Compound; Space group; Functional; Remark; Result
MgCr3VS8; R3m; PET-OMat-S (machine-learned potential); -; "unit cell volume (hexagonal axes) 731.9 Å³; number of atoms in the cell 39"
O₂Zn; Pa3̄; r2SCAN+rVV10; -; "unit cell volume 114.5 Å³; number of formula units Z 4; volume per atom 9.540 Å³"
B₂Ni₇Sc₃; P6₃/mmc; GGA-PBEsol; -; "unit cell volume (Z = 2) 281.5 Å³; volume per atom 11.73 Å³"
CuGaRhTi; F4̄3m; r²SCAN; -; "unit cell volume (Z = 4) 220.7 Å³; volume per atom 13.79 Å³"
FeGa₆In₆Lu₄; Im3̄m; GGA-PBE; -; unit cell volume (Z = 2) 712.3 Å³
Cd₂GeO₆Sn; R3; r²SCAN; -; "unit cell volume (hexagonal axes) 338.4 Å³; number of formula units Z 3"
Na2CdSi; F-43m; MACE-MPA-0 (machine-learned potential); -; "unit cell volume (Z = 4) 331.6 Å³; volume per atom 20.72 Å³"
Nb2Ag; C2/m; r2SCAN+SOC; -; "unit cell volume (Z = 2) 105.7 Å³; volume per atom 17.62 Å³"
O₂Sn; P6₄22; GGA-PBEsol; -; "unit cell volume 203.4 Å³; number of atoms in the cell 9"
Ga4Se3S; Cm; rev-vdW-DF2; -; "unit cell volume 775.3 Å³; number of atoms in the cell 32; volume per atom 24.23 Å³"
CaGeO₃; R3̄; LDA; -; "unit cell volume (hexagonal axes) 337.7 Å³; number of formula units Z 6"
BiCsO₅Ra₂; Immm; r²SCAN; -; unit cell volume (Z = 2) 368.8 Å³
Si₄Ta₃Zr; Pm; GGA-PBEsol; -; "unit cell volume 124.3 Å³; number of formula units Z 1"
ClLi; Pm3̄m; r2SCAN+D4; -; "unit cell volume 34.13 Å³; number of atoms in the cell 2"
delta-H₂Zr; Fm3̄m; CHGNet 0.3.0 (machine-learned potential); -; "unit cell volume 112.1 Å³; number of atoms in the cell 12; volume per atom 9.341 Å³"
GeMgN₂; P2₁/c; GGA-PBEsol; -; "unit cell volume 198.4 Å³; number of formula units Z 4"
Cu₂O; Pn3̄m; MS0; -; "unit cell volume 77.57 Å³; number of atoms in the cell 6"
MgHg2ZnSe4; C2; GGA-PBEsol; -; unit cell volume (32 atoms) 847.7 Å³
FeO₂Tl; P2₁; r2SCAN+U; -; unit cell volume (24 atoms) 429.4 Å³
BaCdEu₄; P4/mmm; HISS; doubtful: it relaxed to a cell whose proportions differ from the given one's by over 8%; "unit cell volume 288.7 Å³; number of atoms in the cell 6"
In₃Sc₃Se₈Sn; R3̄m; GGA-PBEsol; -; "unit cell volume (hexagonal axes) 1148 Å³; number of atoms in the cell 45; volume per atom 25.52 Å³"
Y3Ag2AuMg3; Amm2; r²SCAN; -; "unit cell volume 415.9 Å³; number of formula units Z 2"
Ge₇O₁₆Zr; C2; GGA-PBEsol; -; "unit cell volume (Z = 2) 781.9 Å³; volume per atom 16.29 Å³"
RbKSe; P42/mmc; GGA-PBEsol; -; unit cell volume (Z = 2) 237.5 Å³